Simulation summary

Compound  Space group  Theory  Result
SrLa2Sn2  P4/mbm  r²SCAN  N_4d(E_F) of Sr in states/(eV·Sr atom) 0.29; N_5d(E_F) of La in states/(eV·La atom) 0.66; N_4f(E_F) of La in states/(eV·La atom) 0.054; N_5s(E_F) of Sn in states/(eV·Sn atom) 0.009; N_5p(E_F) of Sn in states/(eV·Sn atom) 0.14
Zr5H8  I4/m  r²SCAN  N_4d(E_F) of Zr in states/(eV·Zr atom) 0.60; N_1s(E_F) of H in states/(eV·H atom) 0.002
Pd8V2As  Immm  r²SCAN  N_3d(E_F) of V in states/(eV·V atom) 1.61; N_4d(E_F) of Pd in states/(eV·Pd atom) 0.29; N_4s(E_F) of As in states/(eV·As atom) 0.039; N_4p(E_F) of As in states/(eV·As atom) 0.19
Mg4RhPt  C2/m  r²SCAN  N_4d(E_F) of Rh in states/(eV·Rh atom) 0.30; N_5d(E_F) of Pt in states/(eV·Pt atom) 0.13
Ca2Ir2In3Al  Cm  r²SCAN  N_3d(E_F) of Ca in states/(eV·Ca atom) 0.30; N_5d(E_F) of Ir in states/(eV·Ir atom) 0.46; N_5s(E_F) of In in states/(eV·In atom) 0.060; N_5p(E_F) of In in states/(eV·In atom) 0.47; N_3p(E_F) of Al in states/(eV·Al atom) 0.42
Ir7Ti4Si6  Im-3m  r²SCAN  N_3d(E_F) of Ti in states/(eV·Ti atom) 0.74; N_5d(E_F) of Ir in states/(eV·Ir atom) 0.17; N_3p(E_F) of Si in states/(eV·Si atom) 0.068
RuOF  P21/c  r²SCAN  N_4d(E_F) of Ru in states/(eV·Ru atom) 0.54; N_2p(E_F) of O in states/(eV·O atom) 0.18; N_2p(E_F) of F in states/(eV·F atom) 0.033
MnPS  P21/c  r²SCAN  N_3d(E_F) of Mn in states/(eV·Mn atom) 0.31; N_3p(E_F) of P in states/(eV·P atom) 0.029; N_3p(E_F) of S in states/(eV·S atom) 0.022